DFT results

Compound; Symmetry; Functional; Remark; E_form [eV atom⁻¹]
AlIn3P3Sb; No. 25; optB88-vdW; doubtful: it includes the strain energy of another functional's geometry; -0.25